Computed values

AgScGeS$_{4}$ [I$\bar{4}$]
functional: DFT-LDA
remark: doubtful: it relaxed to a cell whose proportions differ from the given one's by over 8%; without LO-TO splitting
highest optical phonon frequency at Γ: 382 cm-1

CH$_{6}$ClN$_{2}$NaO$_{2}$ [Pmn2$_{1}$]
functional: r2SCAN+rVV10
E_above_hull: 20 meV/atom
cohesive energy per atom: 3.96 eV per atom
density ρ: 1.63 g cm⁻³